| Formula | Symmetry | Case | Method | Remark | Result |
|---|---|---|---|---|---|
| Au2Ba3As4 | #12 | - | r2SCAN+rVV10 | - | density of states at the Fermi level with spin-orbit coupling 0.09 per eV per atom |
| La5Ru3In2 | I213 | - | DFT (r2SCAN) | - | La 5d partial density of states at the Fermi level per eV per La atom 0.60; La 4f partial density of states at the Fermi level per eV per La atom 0.088; Ru 4d partial density of states at the Fermi level per eV per Ru atom 0.57; In 5s partial density of states at the Fermi level per eV per In atom 0.065; In 5p partial density of states at the Fermi level per eV per In atom 0.70 |
| AlNi2Mg2 | #71 | - | DFT (r2SCAN) | - | shear modulus of elasticity 43.9 GPa; Young's modulus 114 GPa; Poisson's ratio 0.30; density 4.24 g/cm³; K 90.7 GPa; universal anisotropy index (5G_V/G_R + K_V/K_R − 6) 0.50 |
| BaCu4S3 | Cmcm | K on Ba's site, in the growth that favours it most | r2SCAN with HSE06 band edges | The perfect crystal gains by a distortion that a defect or a carrier set off in another calculation, so it is probably unstable at 0 K, and these numbers are for the undistorted form | energy of formation for net charge 0 with the electron chemical potential at the VBM 0.36 eV; energy of formation for net charge -1 with the electron chemical potential at the VBM 0.38 eV |
| LuMoO4Cl | P-1 | - | r2SCAN shifted to the HSE06 gap | - | direct-transition absorption onset at α = 1 × 10⁴ cm⁻¹ 4.48 eV; calculated absorption onset relative to the band gap 0.37 eV; direct-transition absorption onset at α = 10 × 10⁴ cm⁻¹ 4.95 eV; α_dir(589 nm) 0.00 per μm; ideal solar cell efficiency η (thickness L = 0.5 μm, direct absorption) 0.0 % |
| strontium pyroantimonate weberite | - | T = 600 K | DFT (r2SCAN) | - | Λ_median of heat-carrying phonons 11 nm; median v_g of heat-carrying phonons 3.2 km s⁻¹; median relaxation time of heat-carrying phonons 3.5 ps |
| VFeS3 | #161 | - | DFT (r2SCAN) | - | density 3.94 g/cm³; E_compound − E_competing phases 81 meV atom⁻¹; cohesive energy of the solid 4.44 eV/atom; density of states at the Fermi level 0.14 per eV per atom |
| Pt4Cu | #87 | (001) in-plane biaxial strain of -0.8% | DFT (r2SCAN) | - | D(E) averaged from about 0.2 eV below to about 0.2 eV above E_F 1.175 states/eV per atom; strain energy 0.967 meV atom⁻¹; avg. in-plane stress (+ = tension) -1.514 GPa |
| V2LiNaO6 | #15 | - | hybrid DFT (HSE06) | - | calculated min. direct gap 4.79 eV; calculated band gap including spin-orbit coupling 4.72 eV |
| La6P2Se3S | C2/m | - | r2SCAN+rVV10 | - | plasma energy ħω_p 3.69 eV; square root of the mean-square Fermi velocity 5.84 ×10⁵ m/s; product of resistivity and mean free path 22.1 ×10⁻¹⁶ Ω m²; lowest plasma frequency ω_p 3.33 eV; ħω_p (max) 3.87 eV; resistivity scaling figure of merit ρλ for the best axis 20.4 ×10⁻¹⁶ Ω m² |
| Ca2VO3(AsO4) | Cm | at 300 K | DFT (r2SCAN) | - | upper cut-off frequency enclosing 50% of the integrated spectral thermal conductivity κ(ω) 61 cm⁻¹; upper cut-off frequency enclosing 90% of the integrated spectral thermal conductivity κ(ω) 249 cm⁻¹ |
| Na2CsAsSe4 | #121 | - | DFT (LDA) | - | hole conductivity effective mass (directional harmonic mean) 1.339 m0 |
| O-Si glass (33.3 at.% Si, balance O) | - | interstitial Na | hybrid DFT (HSE06) | this method failed its lab check; a learned potential made the glass; HSE06 spreads holes too much in silica | site-to-site spread (1σ) of the (+1/0) transition level above the valence band maximum 0.16 eV |
| ordered Hf0.5Ti0.5O2 | #13 | vacant O site, on the 4g position, fractional coordinates 0.24, 0.08, 0.59 | r2SCAN with HSE06 band edges | further charges may be stable | (+/2+) double donor level above the valence band 3.73 eV; (+/2+) double donor level below the conduction band 1.09 eV; (0/+) donor level above the valence band 4.04 eV; (0/+) donor level below the conduction band 0.79 eV |
| FeBaN | #63 | - | DFT (r2SCAN) | - | largest site-resolved magnetic moment 2.40 Bohr magnetons; net magnetization 0.00 T; min(E_non-FM) − E_FM -91 meV per magnetic atom |
| ZnY3N | #62 | neutral vacant N site, at the N-rich extreme | DFT (r2SCAN) | - | defect formation energy 4.52 eV |
| Mo2AcRbO8 | #126 | - | DFT (r2SCAN) | - | formation energy per atom -2.65 eV/atom |
| substitutional Si on the In site at the TiN(001)/InP(001) interface | - | 1.43×10¹⁴ cm⁻² | DFT (r2SCAN) | the Fermi level reaches a band edge; an idealized interface; this method failed its lab check on Si and Ge | n-type SBH -0.43 eV; hole Schottky barrier height 1.46 eV |
| BiCaF6 | #148 | - | hybrid DFT (HSE06) | - | optical permittivity ε_opt 2.26; refractive index 1.50; optical birefringence 0.016; reflectance R (hν < E_g) 0.041; electronic part of the polarisability (α_el) 10.0 Å³ per formula unit |
| 4H-silicon carbide | - | Cl–Si complex (Cl_C–Si_C) | hybrid DFT (HSE06) | - | (2+/3+) triple donor level above the valence band 1.85 eV; (2+/3+) triple donor level below the conduction band 1.29 eV; (+/2+) double donor level above the valence band 2.20 eV; (+/2+) double donor level below the conduction band 0.94 eV; (0/+) donor level above the valence band 2.59 eV; (0/+) donor level below the conduction band 0.55 eV |
| VCuRb2S4 | #70 | hole carriers | HSE06+SOC | - | thermopower at 300 K for a doping level of 1e+18 cm⁻³ 697 μV/K; thermopower at 300 K for a doping level of 1e+19 cm⁻³ 499 μV/K; thermopower at 300 K for a doping level of 1e+20 cm⁻³ 302 μV/K; thermopower at 300 K for a doping level of 1e+21 cm⁻³ 112 μV/K |
| Fe4Ge | #2 | - | DFT (r2SCAN) | - | NN Fe–Fe separation 2.40 Å; nearest-neighbour Fe–Ge distance 2.50 Å |
| RuKRbCl6 | #149 | - | r2SCAN+rVV10 | - | energy above the convex hull 115 meV atom⁻¹; cohesive energy of the solid 3.26 eV/atom; density 2.54 g/cm³ |
| Al4NiZnO8 | #160 | T = 300 K | r2SCAN+U | - | κ_L,a 5.8 W/mK; κ_L along b 5.8 W/mK; lattice part of the thermal conductivity along c 4.3 W/mK |
| MgRbCsI4 | #107 | - | WC | - | formation energy per atom -1.49 eV/atom |
| In0.12Si0.37Te0.51 glass | - | - | r2SCAN+rVV10 | a learned potential made the glass | density 4.584 g/cm³; Young's modulus 27.984 GPa; mean coordination number 2.990; mean bond length ⟨d⟩ 2.583 Å; formation energy per atom (E_form) -0.041 eV/atom |
| SrGaGeH | P3m1 | - | DFT (r2SCAN) | - | maximum squared thickness-shear coupling factor 0.6 %; maximum effective transverse piezoelectric coefficient e_31,f 0.36 C m⁻²; (e_31,f²/ε)_max 0.78 GPa |
| TaHfY2N4 | #10 | - | DFT (r2SCAN) | - | elastic constant C46 28.5 GPa |
| AgRuSc2 | #123 | - | DFT (r2SCAN) | - | density of states at the Fermi energy 0.49 per eV per atom |
| ordered Mg0.2Zn0.8Se | #82 | temperature: 300, grain: 20 | Boltzmann equation in the hybrid HSE06 | - | HSE06-BTE ⟨κ_l⟩ at 300 K 12.70 W/mK; min. principal κ_L (300 K, BTE, HSE06) 12.29 W/mK; highest-to-lowest directional ratio of lattice thermal conductivity κ_l at 300 K obtained by solving the BTE with HSE06 1.05; average phonon linewidth-to-frequency ratio at 300 K from the Boltzmann transport equation with HSE06 0.89 %; wave-like tunneling fraction of κ_L at 300 K from the Boltzmann transport equation with HSE06 1.14 %; directionally averaged HSE06 κ_L at 300 K with 20 nm grains 2.69 W/mK |
| VAcSrO4 | #107 | - | r2SCAN+U | - | V-site V_zz -4.85 ×10²¹ V/m²; V quadrupolar asymmetry parameter η_Q 0.00; magnitude of the V quadrupole coupling constant 6.09 MHz; highest-frequency V NQR line 1.31 MHz |
| Ga2Au2AgCa(10-10) slab | #164 | a half-occupied layer of CaAg termination above AuGa | DFT (r2SCAN) | - | electron work function 3.62 eV |